Calculated properties

Li4CrO4 (space group Cmcm)
functional: r²SCAN + SOC
spin part of the magnetisation: 0.27 T

Fe5Ga3 (space group Cmmm)
functional: r²SCAN + SOC
spin part of the magnetisation: 1.50 T

Hf6MnSi2 (space group P-62m)
functional: r²SCAN + SOC
spin part of the magnetisation: 0.17 T

FePdSi (space group P4/nmm)
functional: r²SCAN + SOC
spin part of the magnetisation: 0.58 T

Fe3Pd4Cu (space group P4/mmm)
functional: r²SCAN + SOC
spin part of the magnetisation: 1.16 T

HfCo4Ir (space group F-43m)
functional: r²SCAN + SOC
spin part of the magnetisation: 1.10 T

Ti6WFe5 (space group Immm)
functional: r²SCAN + SOC
spin part of the magnetisation: 0.22 T

Heusler Rh2MnSi
functional: r²SCAN + SOC
spin part of the magnetisation: 1.10 T

Ni (space group R-3m)
functional: r²SCAN + SOC
spin part of the magnetisation: 0.78 T
measured: Ni (fcc, Fm-3m): saturation magnetisation = 0.616 T (300 K)